Simulation summary

According to DFT-r2SCAN, Mg2HfZr2 (I4/mmm) has a quadrupole coupling size (Zr) of 6.61 MHz and a highest NQR line (Zr) of 1.98 MHz.
According to DFT-r2SCAN, ZrTaCr (Imma) has a quadrupole coupling size (Ta) of 382 MHz, a highest NQR line (Ta) of 81.8 MHz, a field gradient Vzz (Cr) of -1.35 ×10²¹ V/m², a field gradient's asymmetry (Cr) of 0.01, a quadrupole coupling size (Cr) of 4.89 MHz and a highest NQR line (Cr) of 2.45 MHz.
At the r²SCAN+rVV10 level, C10H14ClNO3 (P21) shows a quadrupole coupling size (Cl) of 7.09 MHz and a highest NQR line (Cl) of 3.90 MHz.
At the r²SCAN+U level, Na2ScMoO4 (P2/m) shows a quadrupole coupling size (Mo) of 0.774 MHz and a highest NQR line (Mo) of 0.209 MHz.
According to DFT-r2SCAN, B27 HfB has a quadrupole coupling size (B) of 0.391 MHz and a highest NQR line (B) of 0.196 MHz.
According to DFT-r2SCAN, TlAgSrF6 (P4_2nm) has a quadrupole coupling size (Sr) of 38.2 MHz and a highest NQR line (Sr) of 6.35 MHz.
At the DFT-r2SCAN level, Pd2AlSn (P4/mmm) shows a quadrupole coupling size (Al) of 4.93 MHz, a highest NQR line (Al) of 1.48 MHz, a field gradient Vzz (Sn) of -5.92 ×10²¹ V/m² and a field gradient's asymmetry (Sn) of 0.00.
At the r²SCAN+U level, CrNbO4 (Pbcn) shows a quadrupole coupling size (Nb) of 90.0 MHz and a highest NQR line (Nb) of 14.9 MHz.
At the r²SCAN+rVV10 level, NaLi2CeBi2 (P-3m1) shows a quadrupole coupling size (Li) of 0.033 MHz, a highest NQR line (Li) of 0.017 MHz, a field gradient Vzz (Bi) of 5.70 ×10²¹ V/m², a field gradient's asymmetry (Bi) of 0.01, a quadrupole coupling size (Bi) of 58.2 MHz and a highest NQR line (Bi) of 9.70 MHz.
According to DFT-r2SCAN, Eu(SO4)Cl (P21/c) has a quadrupole coupling size (Cl) of 9.52 MHz and a highest NQR line (Cl) of 5.00 MHz.
According to DFT-r2SCAN, Ba2Pd4BiAs3 (P-4m2) has a quadrupole coupling size (Bi) of 652 MHz and a highest NQR line (Bi) of 109 MHz.
According to DFT-r2SCAN, Hf2V3Ga (R-3m) has a quadrupole coupling size (V) of 2.49 MHz, a highest NQR line (V) of 0.523 MHz, a field gradient Vzz (Ga) of -7.04 ×10²¹ V/m², a field gradient's asymmetry (Ga) of 0.13, a quadrupole coupling size (Ga) of 29.1 MHz and a highest NQR line (Ga) of 14.6 MHz.